Calculations on monoclinic SrO2 [C2/c] with r²SCAN yield an n-type DOS effective mass of 1.6 m_e, an electron effective density of states (Nc) at room temperature of 5e+19 cm^-3, an energy separation to the next conduction band of 0.28 eV, a valence-band hole effective mass of 3.3 m_e, a m_h* (DOS) of 10 m_e and a VB effective density of states at room temperature of 8.2e+20 cm^-3.
With r²SCAN, we obtain for cubic Cd6GeO8 [Fm-3m] an n-type DOS effective mass of 0.20 m_e, an electron effective density of states (Nc) at room temperature of 2.2e+18 cm^-3, an energy separation to the next conduction band of 4.30 eV, a valence-band hole effective mass of 1.0 m_e, a m_h* (DOS) of 3.1 m_e and a VB effective density of states at room temperature of 1.4e+20 cm^-3.
With r2SCAN+U, we obtain for orthorhombic Ce2(SeO3)3 [Pnma] an n-type DOS effective mass of 18 m_e, an electron effective density of states (Nc) at room temperature of 1.9e+21 cm^-3, an energy distance to the next-lowest conduction band with the same spin orientation of 0.00 eV, a spin splitting between the conduction band edges of 0.35 eV, a m_h* (DOS) of 17 m_e and a VB effective density of states at room temperature of 1.8e+21 cm^-3.
Calculations on trigonal HgGeS [P3m1] with r2SCAN+rVV10 yield an n-type DOS effective mass of 0.63 m_e, an electron effective density of states (Nc) at room temperature of 1.3e+19 cm^-3, an energy separation to the next conduction band of 1.49 eV, a valence-band hole effective mass of 0.42 m_e, a m_h* (DOS) of 2.9 m_e and a VB effective density of states at room temperature of 1.2e+20 cm^-3.
With r²SCAN, we obtain for triclinic Ba2Cu3MgF14 [P-1] an n-type DOS effective mass of 12 m_e, an electron effective density of states (Nc) at room temperature of 9.8e+20 cm^-3, an energy distance to the next-lowest conduction band with the same spin orientation of 0.07 eV, a m_h* (DOS) of 22 m_e, a VB effective density of states at room temperature of 2.6e+21 cm^-3 and a splitting between the top valence band and the next same-spin band of 0.00 eV.
Calculations on triclinic K2Ga2O(PO4)2 [P-1] with r²SCAN yield an n-type DOS effective mass of 0.53 m_e, an electron effective density of states (Nc) at room temperature of 9.7e+18 cm^-3, an energy separation to the next conduction band of 2.88 eV, a valence-band hole effective mass of 6.8 m_e, a m_h* (DOS) of 6.9 m_e and a VB effective density of states at room temperature of 4.5e+20 cm^-3.
With r2SCAN+rVV10, we obtain for monoclinic KLiCeSe3 [P2_1/m] an n-type DOS effective mass of 27 m_e, an electron effective density of states (Nc) at room temperature of 3.5e+21 cm^-3, an energy separation to the next conduction band of 0.00 eV, a valence-band hole effective mass of 4.1 m_e, a m_h* (DOS) of 6.2 m_e and a VB effective density of states at room temperature of 3.9e+20 cm^-3.
With r2SCAN+rVV10, we obtain for Sr3As2 [P-3m1] an n-type DOS effective mass of 0.77 m_e, an electron effective density of states (Nc) at room temperature of 1.7e+19 cm^-3, an energy separation to the next conduction band of 1.40 eV, a valence-band hole effective mass of 0.46 m_e, a m_h* (DOS) of 0.76 m_e and a VB effective density of states at room temperature of 1.7e+19 cm^-3.